Calculated properties

According to r2SCAN+U, TlCoOsO6 in P312 has a volume of 12 Å³/atom. At the r2SCAN level, YPd3Sn2 in P63/mmc shows a volume of 19 Å³/atom. According to r2SCAN, Zr8Pb5C6 in R3m has a volume of 18 Å³/atom. According to optPBE-vdW, Al2BNP2 in Cm has a volume of 14 Å³/atom. At the PBEsol level, Ag5GaAs in P4/mmm shows a volume of 18 Å³/atom. According to PBEsol+D3(BJ), BiGaO2S in P4mm has a volume of 16 Å³/atom. At the PBEsol level, BaSr2Cd3O6 in C2 shows a volume of 18 Å³/atom. At the r2SCAN+U level, Ba3LaMo3O12 in P-1 shows a volume of 14 Å³/atom.